{"compound": "Bi2SnO5", "space_group": "Pnma, orthorhombic", "method": "DFT (r2SCAN)", "hole effective mass along the b axis [m0]": 1.4, "effective hole mass parallel to a [m0]": 3.9, "c-axis hole mass mh,c [m0]": 32}
{"compound": "CeAm5N6", "space_group": "C2/m, monoclinic", "method": "DFT (r2SCAN)", "DOS at EF with SOC [per eV per atom]": 1.18}
{"compound": "BaHfOS2", "space_group": "P4/mmm, tetragonal", "system": "mobile holes (h⁺)", "method": "r2SCAN with spin–orbit coupling", "largest ratio of power factor to scattering time at 300 K [×10¹⁰ W/(m K² s)]": 24, "largest ratio of power factor to scattering time at 600 K [×10¹⁰ W/(m K² s)]": 68, "largest ratio of power factor to scattering time at 900 K [×10¹⁰ W/(m K² s)]": 110}
{"compound": "BaTm2O4", "space_group": "Pnma", "system": "neutral O vacancy, site 4c at 0.29 0.25 0.85, O-rich", "method": "DFT (r2SCAN)", "formation energy [eV]": 7.2}
{"compound": "Sc4ZnAl3", "space_group": "R-3m", "method": "DFT (r2SCAN)", "r2SCAN square-wire resistivity ρ (w = 8 nm, T = 300 K, any SOC correction included) [uOhm cm]": 39.3, "electron transport relaxation time τtr at 300 K (Drude model, r2SCAN, incl. any SOC correction) [fs]": 22.6, "phonon contribution to the resistivity at 77 K from Ziman's formula with the r2SCAN functional and any spin-orbit coupling (SOC) correction [uOhm cm]": 2.28, "ħω_p (r2SCAN, incl. any SOC correction) [eV]": 3.49, "phonon-limited temperature coefficient of resistivity α (300 K) [% per K]": 0.379, "ρ_max/ρ_min over directions (r2SCAN, SOC-corrected where applicable)": 1.06}
{"compound": "RbSm3F10", "space_group": "Fm-3m", "method": "DFT (r2SCAN)", "bulk modulus [GPa]": 90}
{"compound": "trilayer nickelate La4Ni3O8", "system": "at 600 K", "method": "r2SCAN+U", "phonon frequency below which 50% of the heat is carried [cm⁻¹]": 80, "phonon frequency below which 90% of the heat is carried [cm⁻¹]": 384}
{"compound": "Mo(110) contact to 1L-GaSe", "method": "r2SCAN+rVV10", "unrelaxed work of separation W_sep [J/m2]": 1.33, "out-of-plane spacing between the 2D layer and the electrode [Å]": 2.40, "work function Φ of the contact [eV]": 4.65, "change in vacuum level upon adsorption of the 2D material [eV]": -0.319}
{"compound": "Ti2VW", "space_group": "Fm-3m", "system": "(311) surface", "method": "r2SCAN+rVV10", "specific surface energy [J/m2]": 2.7}
{"compound": "ordered Hf0.5Zr0.5O2", "space_group": "Pc, monoclinic", "system": "substitutional Ta impurity at the Hf site next to a Zr vacancy defect (TaHf–VZr), an ordered alloy", "method": "hybrid DFT (HSE06)", "remark": "some electrons of Ta_Hf–v_Zr(-7) may be the host's own; Ta_Hf–v_Zr(-7) may not be converged; Ta_Hf–v_Zr can rearrange into a lower defect", "metastable E(-6/-7) - E_VBM [eV]": 5.42, "metastable E_CBM - E(-6/-7) [eV]": 0.16}
{"compound": "ordered Hg0.5Zn0.5Se", "space_group": "Pna21, orthorhombic", "system": "substitutional Cr impurity at the Zn site (CrZn), in the growth that favours it most", "method": "r2SCAN+rVV10 with HSE06 band edges", "E_form (EF at midgap) [eV]": 0.98}
{"compound": "Y4C2SbS", "space_group": "P-6m2, hexagonal", "method": "DFT (r2SCAN)", "ΔEf [eV atom⁻¹]": -1.2}
{"compound": "CaPdO3", "space_group": "P63mc, hexagonal", "system": "on the lattice of CaNiO3", "method": "DFT-PBEsol", "calculated electronic band gap [eV]": 1.1}
{"compound": "CsPb2PdBr8", "space_group": "P-1, triclinic", "method": "r2SCAN+rVV10", "ΔEf [eV atom⁻¹]": -1.0}
{"compound": "La2Zn2Ge", "space_group": "C2/m", "method": "DFT (r2SCAN)", "ωp [eV]": 1.52, "RMS Fermi velocity [×10⁵ m/s]": 2.87, "ρλ [×10⁻¹⁶ Ω m²]": 66.8, "smallest intraband plasma frequency [eV]": 1.33, "maximum plasma energy ħω_p [eV]": 1.72, "ρλ along the most favorable axis [×10⁻¹⁶ Ω m²]": 54.0}
{"compound": "Li3Mg2OsO6", "space_group": "C2/m, monoclinic", "method": "DFT (r2SCAN)", "mean atoms-in-molecules (AIM) basin volume for Li [Å3]": 3.0, "mean atoms-in-molecules (AIM) basin volume for Mg [Å3]": 4.4, "mean atoms-in-molecules (AIM) basin volume for Os [Å3]": 10.6, "mean atoms-in-molecules (AIM) basin volume for O [Å3]": 13.7}